Computed values

| formula | space group | case | method | remark | result |
|---|---|---|---|---|---|
| CuAlI<sub>2</sub>Br<sub>2</sub> | C2 | - | r2SCAN+rVV10 | - | hull distance 26 meV atom⁻¹; atomisation energy per atom 3.05 eV/atom; density 4.35 g cm⁻³; ΔH<sub>f</sub> (incl. SOC) -0.753 eV/atom |
| Y<sub>2</sub>Ir<sub>3</sub>ZnGe<sub>4</sub> | P-4m2 | - | r²SCAN | - | optical dielectric constant (real part, 633 nm) -5.0; optical dielectric constant (imaginary part, 633 nm) 12 |
| C<sub>2</sub>H<sub>8</sub>N<sub>6</sub>NiS<sub>2</sub> | P2<sub>1</sub>/c | - | r2SCAN+rVV10 | - | nickel electric field gradient (V<sub>zz</sub>) -15.9 ×10²¹ V/m²; asymmetry parameter of the electric field gradient at Ni 0.42; absolute value of eQV_zz/h at the nickel nucleus 62.4 MHz; highest zero-field quadrupole resonance frequency of the Ni nuclei 32.1 MHz; carbon electric field gradient (V<sub>zz</sub>) 2.29 ×10²¹ V/m²; asymmetry parameter of the electric field gradient at C 0.63 |
| CuNpI<sub>6</sub> | C2/m | - | r2SCAN+U+rVV10 | - | average volume per atom 38.5 Å3/atom |
| C4H12F2Ga2N2O8P2 | P-1 | electrons | HSE06 + SOC | - | Seebeck coefficient S at T = 300 K and doping concentration 1e+18 cm⁻³ -451 μV K⁻¹; Seebeck coefficient S at T = 300 K and doping concentration 1e+19 cm⁻³ -257 μV K⁻¹; Seebeck coefficient S at T = 300 K and doping concentration 1e+20 cm⁻³ -95 μV K⁻¹; Seebeck coefficient S at T = 300 K and doping concentration 1e+21 cm⁻³ -20 μV K⁻¹ |
| Sr<sub>2</sub>ZnAsP | Cmc2<sub>1</sub> | - | HSE | - | theoretical band-gap energy 1.25 eV |
| Ni<sub>6</sub>RhZn | Fmmm | - | r²SCAN | - | unscreened Drude plasma frequency ħω_p 4.85 eV; lowest unscreened intraband plasma energy over electric-field directions 4.75 eV; −Re(ε)/Im(ε) at a wavelength of 633 nm 0.60; solar absorptivity of the opaque material 28 %; visible transmittance T<sub>vis</sub> at a film thickness of 10 nm 20 %; hyperbolic spectral bandwidth Δ(ħω) 0.00 eV |
| ICl<sub>3</sub> | P-1 | - | TASK | - | reciprocal of the direction-averaged inverse hole effective mass 2.503 mₑ |
| Nb<sub>2</sub>Ag | I4/mmm | - | PBEsol+DMFT | - | largest local d moment surviving at long times in the paramagnet 0.104 μ_B; largest equal-time local magnetic moment of any d shell 1.749 μ_B; m*/m<sub>band</sub> 1.112 |
| TiCo | P4/mmm | on the lattice of TiIr | HSE | doubtful | density of states within about 0.2 eV of the Fermi energy 0.454 states/eV per atom; spin polarization ratio near the Fermi energy 8.33 %; max. atomic spin moment m<sub>s</sub> 1.837 μ_B |
| perovskite BaZrS3 | Pnma | (100) surface, ending in 2 S over Ba | r2SCAN+rVV10 | - | outward displacement of the outermost S atoms relative to the slab centre -0.14 Å |
| Ca<sub>6</sub>PdO<sub>8</sub> | Fm-3m | - | r²SCAN | - | B/G 1.63; P-wave velocity V<sub>P</sub> 7.41 km s⁻¹; sound velocity v<sub>T</sub> (shear mode) 4.31 km s⁻¹; average sound speed v<sub>avg</sub> 4.78 km s⁻¹; characteristic Debye temperature Θ 590 K; minimum lattice thermal conductivity κ<sub>min</sub> 1.5 W m⁻¹ K⁻¹ |
| PS3F | Pc | - | r2SCAN+rVV10 | - | electron band mass 2.00 mₑ |
| NpCl<sub>3</sub> | P6<sub>3</sub>/m | - | r2SCAN+rVV10 | - | unsigned on-site spin magnetic moment (Np, w/ SOC) 3.63 μ_B |
| ScSi on Ge(110) | - | - | r2SCAN with HSE06 band edges | - | Schottky barrier Φ<sub>n</sub> 0.44 eV; Schottky barrier Φ<sub>p</sub> 0.21 eV |
| CaFe2O4-type SrY<sub>2</sub>O<sub>4</sub> | - | point defect V<sub>O</sub>, site 4c at 0.49 0.25 0.28 | r2SCAN with HSE06 band edges | further charges may be stable | ZPL energy for hole capture by the +1 charge state 3.01 eV; average phonon energy ⟨ħω⟩ for hole trapping at a defect of charge +1 47 meV; E<sub>em</sub> (radiative h⁺ capture, initial charge +1) 1.94 eV |
| monoclinic Y<sub>4</sub>Al<sub>2</sub>O<sub>9</sub> | - | point defect Y<sub>Al</sub>, site 4e at 0.35 0.68 0.89 | r2SCAN with HSE06 band edges | - | charge-state transition level (+1/0) referenced to the VBM 1.29 eV; charge-state transition level (+1/0) under the CBM 4.74 eV; charge-state transition level (0/-1) referenced to the VBM 5.69 eV; charge-state transition level (0/-1) under the CBM 0.35 eV; charge-state transition level (-1/-2) referenced to the VBM 5.78 eV; charge-state transition level (-1/-2) under the CBM 0.26 eV |
| Al<sub>2</sub>Ge<sub>2</sub>O<sub>7</sub> | C2/c | temperature: 300, mass of: O, mass: 73.0 | Boltzmann equation in the hybrid HSE06, with O's mass set to 73 | - | κ<sub>C</sub>/(κ<sub>P</sub> + κ<sub>C</sub>) at T = 300 K (phonon BTE, HSE06, mass substitution on one element) 6.08 %; relative contribution of four-phonon processes to the scattering of heat-carrying modes at 300 K, from the HSE06 Boltzmann transport equation with the atomic mass of one element modified 11.0 %; Λ<sub>50</sub>% of κ<sub>L</sub> accumulation (300 K, BTE, HSE06, one element's mass changed) 85.5 nm; lattice thermal conductivity along the a axis at 300 K from the Boltzmann transport equation using HSE06, with the mass of one element altered 6.56 W m⁻¹ K⁻¹; b-axis lattice thermal conductivity κ<sub>lat</sub> at 300 K with mass substitution on one element (HSE06, phonon BTE) 6.07 W m⁻¹ K⁻¹; lattice thermal conductivity along the c axis at 300 K (BTE, HSE06) with the atomic mass of one element altered 6.97 W m⁻¹ K⁻¹ |
| Si<sub>2</sub>Te | Cmcm | holes | r2SCAN + SOC | The undoped crystal's own electrons and holes change the coefficient by 10 μV/K or more up to 10²⁰ per cm³ at 300 K, up to 10²⁰ at 600 K and up to 10²⁰ at 900 K, and the second set's often at heavier doping and lower temperature too. Those values, of which some even have their sign reversed, hang on the overlap, and on giving electrons and holes the same relaxation time. r2SCAN can close a real gap. HSE06 gives these bands a gap of 0.05 eV | Seebeck coefficient S at T = 900 K and doping concentration 1e+18 cm⁻³ -23 μV K⁻¹; Seebeck coefficient S at T = 900 K and doping concentration 1e+19 cm⁻³ -21 μV K⁻¹; Seebeck coefficient S at T = 900 K and doping concentration 1e+20 cm⁻³ 3 μV K⁻¹; Seebeck coefficient S at T = 900 K and doping concentration 1e+21 cm⁻³ 65 μV K⁻¹ |
| NaAcTe<sub>2</sub> | R-3m | - | r2SCAN+rVV10 shifted to the HSE06 gap | - | theoretical absorption onset energy minus bandgap 0.68 eV; direct-transition absorption onset at α = 10 × 10⁴ cm⁻¹ 3.04 eV; direct absorption coefficient at 589 nm 0.00 per μm; ideal solar conversion efficiency of a 0.5 micron thick PV cell without phonon-assisted absorption 4.0 % |
| ErP | Fm-3m | - | r²SCAN | - | λ 0.10; Σλ_ν/λ for the three lowest phonon branches (ν = 1–3) 12 %; SC transition temperature with 4f magnetism ignored 0.00 K; T<sub>c</sub> (anisotropic gap, no 4f moments) 0.00 K; Sommerfeld constant γ including the electron-phonon factor (1 + λ) 0.41 mJ/(K² mol of formula units); N(E<sub>F</sub>) for both spins 0.08 per eV per atom |
| K3GaWN4 | Pnna | - | r²SCAN | - | density 4.22 g cm⁻³; decomposition energy (negative if stable) 116 meV atom⁻¹; atomisation energy per atom 4.10 eV/atom |
| Nb5MnRh4 | P4/mmm | - | r²SCAN | - | ΔE<sub>f</sub> -0.32 eV/atom |
| ordered InP<sub>0.4</sub>As<sub>0.4</sub>Sb<sub>0.2</sub> | Cm | - | GGA-PBEsol | - | softest optical mode frequency at q = 0 (negative if unstable) 38.49 cm^-1 |
| Ge<sub>2</sub>MoO<sub>6</sub> | I4<sub>1</sub>md | - | r2SCAN+U | - | density 6.18 g cm⁻³; decomposition energy (negative if stable) 41 meV atom⁻¹ |
| Ni2HfGeO6 | R3 | at 300 K | r2SCAN+U | - | frequency at 50% cumulative lattice thermal conductivity 64 cm^-1; frequency at 90% cumulative lattice thermal conductivity 126 cm^-1 |
| Ta<sub>3</sub>SiBi<sub>2</sub> | P-1 | - | r2SCAN+rVV10 | - | net magnetization 0.00 Bohr magnetons per atom |
| Mg<sub>3</sub>Se<sub>2</sub>S | Cc | electron transport | HSE06 + SOC | - | maximum S²σ/τ at 300 K 3.2 ×10¹⁰ W/(m K² s); maximum S²σ/τ at 600 K 13 ×10¹⁰ W/(m K² s); maximum S²σ/τ at 900 K 27 ×10¹⁰ W/(m K² s) |
| Cs3KHg2H8 | P-3m1 | - | r²SCAN | - | hull distance 20 meV atom⁻¹; atomisation energy per atom 1.79 eV/atom; density 4.42 g cm⁻³; ΔH<sub>f</sub> (incl. SOC) -0.205 eV/atom |
| Rb<sub>3</sub>Ce<sub>3</sub>HfS<sub>8</sub> | R-3m | - | r2SCAN+rVV10 | - | 3p-projected electron count per S site in the occupied bands 4.8; occupied S 3p band center relative to the valence band maximum -3.22 eV |
| LaBiO<sub>4</sub> | P2<sub>1</sub>/c | - | r2SCAN + SOC | The undoped crystal's own electrons and holes change the coefficient by 10 μV/K or more up to 10¹⁸ per cm³ at 900 K, and the second set's often at heavier doping and lower temperature too. Those values hang on the gap, and on giving electrons and holes the same relaxation time. r2SCAN usually makes a gap too narrow. HSE06 gives these bands a gap of 2.23 eV | undoped electrical conductivity over relaxation time along the best-conducting direction at 900 K 0.0028 ×10¹⁸ per Ω m s; undoped electrical conductivity over relaxation time along the second principal axis at 900 K 0.0024 ×10¹⁸ per Ω m s; σ<sub>3</sub>/τ (undoped, 900 K) 0.0015 ×10¹⁸ per Ω m s |
| HfSn | P2<sub>1</sub>3 | - | r²SCAN | - | theoretical band gap including spin-orbit coupling 0.00 eV |